Formula & Symmetry & Functional & Bulk modulus [GPa] & experiment \\
\hline
ThSe & Fm$\bar{3}$m & r2SCAN+rVV10 & 111 & bulk modulus = 125 GPa \\